[perturbation theory (r2SCAN)] TlIn5S6 [P21/m, #11]: electronic permittivity, as AMSET was given it = 7.6
[perturbation theory (r2SCAN)] SiC [P-3m1, #164], temperature: 900, bands: hse06, carriers: holes, doping: 19: electronic permittivity, as AMSET was given it = 6.8